formula  symmetry  system  method  remark  result
NdAuIn  P-62m  (0001) slab, top layer Nd<sub>3</sub>Au, then Au<sub>2</sub>In<sub>3</sub>  r2SCAN  -  E<sub>vac</sub> − E<sub>F</sub> 2.89 eV
PtBr<sub>2</sub>ClI  C2/m  -  HISS+SOC  -  computed electronic band gap 1.26 eV
K3Pm2TmTe6  C2/m  -  r2SCAN+rVV10 shifted to the HSE06 gap  -  n<sub>∞</sub> 2.50; ion-clamped dielectric constant 6.27; refractive index n (λ = 589 nm) 2.82; Δn (long-wavelength limit) 0.183; optical birefringence at 589 nm 0.336; lowest photon energy with direct absorption coefficient α<sub>dir</sub> ≥ 1 μm⁻¹ 2.77 eV
AlN  -  germanium-oxygen pair (Ge<sub>Al</sub>–O<sub>N</sub>)  HSE06  -  (0/2+) CTL above the VBM 3.06 eV; (0/2+) CTL below the CBM 2.53 eV; (2−/0) CTL above the VBM 5.36 eV; (2−/0) CTL below the CBM 0.24 eV
La<sub>3</sub>SbSe<sub>2</sub>  P-3m1  -  r2SCAN+rVV10  -  bulk resistivity times mean free path along the axis where the product is largest 27.6 ×10⁻¹⁶ Ω m²
Nb2O3  C2/c  -  r2SCAN with the coupling to phonons  -  Sommerfeld constant γ from r2SCAN 3.35 mJ/(mol K²)
Cs<sub>3</sub>(B<sub>12</sub>H<sub>12</sub>)Br  R-3m  holes in the valence band  r2SCAN + spin-orbit coupling  -  Seebeck coefficient at 600 K and a carrier concentration of 1e+18 cm⁻³ 764 uV/K; Seebeck coefficient at 600 K and a carrier concentration of 1e+19 cm⁻³ 565 uV/K; Seebeck coefficient at 600 K and a carrier concentration of 1e+20 cm⁻³ 367 uV/K; Seebeck coefficient at 600 K and a carrier concentration of 1e+21 cm⁻³ 166 uV/K
AlCd  P-3m1  (4,4) superlattice  PET-MAD-S 1.6 (machine-learned potential)  -  volume per atom 19.3 Å³ per atom
C<sub>16</sub>H<sub>11</sub>ISe  P1  -  r2SCAN+D4  doubtful  hole eff. mass (directional harmonic avg.) 2.897 m_e
Ca<sub>7</sub>Ag<sub>16</sub>MgTe<sub>16</sub>  P-3m1  -  HSEsol  -  volume per atom 26.3 Å³ per atom
Mg<sub>3</sub>ZnSTe<sub>3</sub>  R3m  -  PET-OMAD-S (machine-learned potential)  -  Hill shear modulus 14.74 GPa; E<sub>Hill</sub> 39.59 GPa; c<sub>11</sub> 65.84 GPa; c<sub>12</sub> 34.95 GPa; c<sub>13</sub> 27.35 GPa; c<sub>33</sub> 67.24 GPa
Ba<sub>4</sub>Ru<sub>3</sub>O<sub>10</sub>  Cmce  -  HSE06  -  computed smallest direct gap 1.59 eV
CuAu-type CuGaSe<sub>2</sub>  -  -  r2SCAN  -  lattice thermal conductivity along the most conductive direction at 300 K (BTE, r2SCAN) 10.20 W/m-K
K<sub>2</sub>W<sub>3</sub>O<sub>9</sub>(TeO<sub>3</sub>)  P2<sub>1</sub>/c  -  r2SCAN  -  principal component of the electric field gradient at the tellurium site -44.8 ×10²¹ V/m²; Te quadrupolar asymmetry parameter η<sub>Q</sub> 0.16
RuPd<sub>2</sub>NiGe<sub>2</sub>  P4<sub>2</sub>/nmc  (001) slab, d<sub>slab</sub> = 6.4 Å  HSE06  doubtful: it includes the strain energy of another functional's geometry  surface energy σ 1.30 J/m^2
Ca5FeSi6O18  P-1  at 600 K  r2SCAN+U  -  κ<sub>L</sub> along a in a single 100 nm grain 2.7 W/m-K; intragranular κ<sub>lat</sub> along the b axis (grain size 100 nm) 1.6 W/m-K; c-axis lattice thermal conductivity of a single 100 nm grain 1.8 W/m-K
Mn2Ga6P  Cmm2  -  r2SCAN  -  largest atom-resolved magnetic moment 3.78 μB; μ_0M_s 0.01 T; magnitude of the spin polarisation of the Fermi-level density of states 0.00 %
columbite NiNb<sub>2</sub>O<sub>6</sub>  -  -  r2SCAN+U  -  asymptotic Curie temperature 11 K
Ir<sub>2</sub>Zn<sub>3</sub>Ga  C2/c  -  r2SCAN  -  unscreened free-electron (Drude) plasma energy 3.98 eV; smallest principal value of unscreened ħω_p 3.42 eV; lowest plasmon frequency 14.76 eV; plasmonic quality factor −ε<sub>1</sub>/ε<sub>2</sub> at 633 nm 0.18; fraction of incident sunlight absorbed by an opaque specimen 43 %; visible light transmittance of a 10 nm film 38 %
Sm<sub>3</sub>(BO<sub>3</sub>)S<sub>3</sub>  P-1  at T = 300 K  r2SCAN  -  lattice thermal conductivity 3.2 W/m-K; lattice thermal conductivity without isotope scattering 3.3 W/m-K; lattice thermal conductivity at a grain size of 100 nm 2.1 W/m-K; phononic thermal diffusivity 1.7 mm²/s; constant-volume heat capacity 1.89 MJ/(m³ K); heat-capacity-weighted anharmonic phonon linewidth as a percentage of frequency 2.2
Ca2InRhO6  P21/c  -  r2SCAN  -  formation energy relative to the convex hull 45 meV per atom; crystal binding energy relative to isolated atoms 4.95 eV atom⁻¹; crystallographic density D<sub>x</sub> 5.39 g/cm^3
La<sub>2</sub>YRh<sub>4</sub>Sb<sub>3</sub>  P-4m2  -  r2SCAN  -  μ_0M_s 0.050 T; spin polarization ratio at the Fermi level 36 %
Mo<sub>3</sub>Se<sub>2</sub>S<sub>4</sub>  P-6m2  -  r2SCAN and r2SCAN+rVV10  signs depend on the cell's orientation  lattice contribution to the linear electro-optic coefficient r<sub>22</sub> -0.03 pm/V
MnFe<sub>2</sub>Co  Pmm2  (110) slab, d<sub>slab</sub> = 7.9 Å  HSE06  doubtful: it includes the strain energy of another functional's geometry  surface energy σ 1.93 J/m^2